Simulation summary

- orthorhombic Sr2MnHfSe5 in Cmc2_1: r2SCAN+rVV10 formation energy -1.75 eV/atom